Calculated properties

| compound | symmetry | functional | result |
|---|---|---|---|
| SnSi<sub>5</sub> | P3m1 | DFT-PBEsol | unit cell volume (Z = 1) 133.1 Å³ |
| CdMgCs<sub>2</sub>As<sub>2</sub> | P-4m2 | DFT-PBEsol | volume of the conventional unit cell 181.4 Å³; number of formula units Z 1 |
| GaBP<sub>2</sub> | P3m1 | SOGGA11 | cell volume 125.0 Å³; number of formula units Z 2 |
| TlHgAc | P6<sub>3</sub>/mmc | r2SCAN+rVV10 | cell volume 181.3 Å³; number of formula units Z 2 |